With r²SCAN, we obtain for AuPd<sub>3</sub>Sb<sub>6</sub>Sn<sub>2</sub> in R-3 a B<sub>0</sub> of 88 GPa.

With PET-OMAD-S (machine-learned potential), we obtain for Ge<sub>3</sub>SiTiV in C2 a B<sub>0</sub> of 135 GPa.

Calculations on Zn2Fe3VO8 in C2/m with r2SCAN+U yield a B<sub>0</sub> of 185 GPa.

Calculations on Al<sub>2</sub>GaN<sub>3</sub> in Cmc2<sub>1</sub> with r²SCAN yield a B<sub>0</sub> of 206 GPa.